First-principles data

According to r2SCAN, niobium disilicide/aluminum nitride (000-1) has an interface energy of 2.86 J/m^2.

According to r2SCAN, Ir on AlN(000-1) has an interface energy of 2.67 J/m^2.